First-principles data

3R-copper aluminum oxide was studied in DFT (r2SCAN), where its unit cell volume (hexagonal axes, 12 atoms) equals 118.6 Å³.
Within rigid-ion Morse (force field), GeSi3O8 [C2] is found to have a unit-cell volume of 347.6 Å³ and a number of formula units Z of 2.
Within MACE-MPA-0+D3(BJ) (machine-learned potential), KLaZr2O6 [Pmm2] is found to have a unit cell volume (10 atoms) of 144.7 Å³.
Zr8C4O3 [C2/m] was studied in DFT (r2SCAN), where its unit cell volume equals 403.2 Å³ and its number of formula units Z equals 2.